K3CeCl6 (R-3); r²SCAN+U shifted to the HSE06 gap; ordinary-ray index of refraction at a wavelength of 589 nm: 1.51; refractive index for 589 nm light polarised parallel to the c-axis: 1.50